Within r2SCAN+U, Ni2P2O7 (C2/m) is found to have a density ρ of 4.18 g cm⁻³ and a decomposition energy (negative if stable) of 10 meV per atom. As measured, it has a density of 4.1698 g/cm³ (β, single crystal, 853 K, X-ray density, high-temperature Weissenberg X-ray).